First-principles data

At the HSEsol level, La2CuFeO6 (space group R-3) shows a maximum on-site magnetic moment of 3.81 μB and a magnetisation μ0M of 0.31 T. According to r²SCAN+rVV10 with HSE06 band edges, a bilayer with W0.25Mo0.75Te2 on top of MoS2 has a CBO (W0.25Mo0.75Te2 relative to MoS2) of 0.436 eV. According to PBEsol, TaFeAuAl (space group F-43m, no. 216) (remark: not the ground state) has a magnetization M of 0.36 Bohr magnetons per atom. At the rev-vdW-DF2 level, xenon (space group P6_3/mmc, no. 194) (2 GPa) shows a me* of 0.32 m0. At the PBEsol level, ordered Cs0.5Rb0.5GeF3 (space group Pm, no. 6) shows a static dielectric constant κ of 6.3. According to WC, CrGaB2O6 (space group R-3) has a mean atomic volume of 8.7 Å³ per atom. At the HSE06 level, CaReF6 (space group R-3, no. 148) (-1.6% [0001] uniaxial strain) (remark: doubtful: the cell may not be fully relaxed) shows a calculated band gap of 4.05 eV. At the MVS level, Ag2CdGeS2Se2 (space group Fmm2, no. 42) shows a calculated band gap of 1.17 eV. At the HSE06 level, V2O(BO3) (space group P2_1/c, no. 14) shows a calculated band gap of 0.00 eV. At the r2SCAN level, CaPd2PtB (space group P4/mmm, no. 123) shows a Vzz at the Ca nucleus of 1.74 ×10²¹ V/m², an asymmetry parameter of the electric field gradient at Ca of 0.00, a size of the Ca NMR quadrupolar coupling CQ of 1.72 MHz, a position of the highest-frequency peak in the calcium NQR spectrum of 0.368 MHz, a Vzz at the Pd nucleus of -5.93 ×10²¹ V/m² and an asymmetry parameter of the electric field gradient at Pd of 0.72. According to r²SCAN+SOC, electrons in K2Zn(NH2)4 (space group P-1) has a S at carrier concentration 1e+18 cm⁻³ and T = 900 K of -534 μV/K, a S at carrier concentration 1e+19 cm⁻³ and T = 900 K of -338 μV/K and a S at carrier concentration 1e+20 cm⁻³ and T = 900 K of -156 μV/K. According to r²SCAN+SOC, chalcopyrite ZnGeSb2 (space group I-42d, no. 122) (remark: The undoped crystal's own electrons and holes change the coefficient by 10 μV/K or more up to 10¹⁸ per cm³ at 300 K, up to 10¹⁹ at 600 K and up to 10²⁰ at 900 K, and the second set's often at heavier doping and lower temperature too. Those values, of which some even have their sign reversed, hang on the gap, and on giving electrons and holes the same relaxation time. r2SCAN usually makes a gap too narrow. HSE06 gives these bands a gap of 0.47 eV) has an intrinsic S at 300 K of -127 μV/K, an intrinsic S at 600 K of -108 μV/K and an intrinsic S at 900 K of -99 μV/K. According to HSE06, the Ge_Si defect in HfSiNO glass (atomic ratio Hf:Si:N:O = 18.2:18.2:18.2:45.5) (mean value for the sites sampled) (remark: this method failed its lab check in oxides; a learned potential made the glass; the carrier often lies away from the defect) has a donor level (+1/0) above Ev of 0.58 eV and a donor level (+1/0) below Ec of 3.80 eV. At the r²SCAN+rVV10 level, xenon tetrafluoride (space group P2_1/c, no. 14) shows an electron effective mass me* at 9° from c of 1.7 m0, an electron effective mass at 9° from the normal to the bc plane of 3.3 m0 and an electron effective mass along the b axis of 3.8 m0. According to HSE06, Ga2Si2O7 (space group P21/c) has a calculated band gap of 5.80 eV. According to r²SCAN+rVV10, amorphous Si50La21B19Ge10 oxide (remark: a learned potential made the glass) has a mean Born effective charge of boron of 2.29 e, a mean Born effective charge of germanium of 3.34 e, a mean Born effective charge of lanthanum of 3.93 e, a mean Born effective charge of oxygen of -1.80 e and a mean Born effective charge of silicon of 3.31 e. At the r²SCAN+rVV10 level, Cm2CCl2 (space group P-3m1, no. 164) shows a formation energy with SOC of -1.604 eV/atom. At the r2SCAN level, the (010) facet of PrMoO4Br (space group P-1, no. 2) (terminated by O over Br) shows a shift of the outer O atoms toward the vacuum, relative to the slab midplane of -0.06 Å. At the r²SCAN+rVV10 level, CdOI2 (space group P-3, no. 147) shows a magnetization M of 0.00 Bohr magnetons per atom. At the r2SCAN level, Bi6MgO4(PO4)4 (space group P-1, no. 2) shows an average net Bader charge per Bi atom of 2.05 e, an average net Bader charge per Mg atom of 1.79 e, an average net Bader charge per P atom of 3.87 e and an average net Bader charge per O atom of -1.48 e. According to r2SCAN, SrAl2TeO6 (space group C2/c, no. 15) has a specific heat capacity at constant volume cV (T = 298 K) of 0.496 J g⁻¹ K⁻¹. At the r2SCAN level, Y6MgCu2 (space group Immm, no. 71) shows a partial DOS of Y 4d states at EF per eV and Y atom of 0.92 and a partial DOS of Cu 3d states at EF per eV and Cu atom of 0.075. According to r2SCAN, La2ZnIrO6 (space group P21/c) has a C44 of 72.2 GPa, a C55 of 45.0 GPa, a C66 of 57.2 GPa, a C15 of 6.9 GPa, a C25 of 1.9 GPa and a C35 of -9.0 GPa. According to GW (G0W0 from r²SCAN), InGeS3 (space group P-31m) has a calculated band gap of 2.17 eV.